## SrCdO2 [R-3m]
HSE06 results
electron Fermi-surface complexity factor calculated with the HSE06 hybrid functional: 1
effective mass m* of electrons along the axis of smallest mass from the HSE06 hybrid functional: 0.29 m_e
HSE06 conduction-band effective mass in the heavy-mass direction: 0.31 m_e
assured electron Fermi-surface complexity factor N<sub>v</sub>*K* at the HSE06 level: 1
assured electron density-of-states effective mass (HSE06): 0.29 m_e
minimum same-k energy spacing from the lowest conduction band to the next near the conduction band minimum in HSE06: 4.26 eV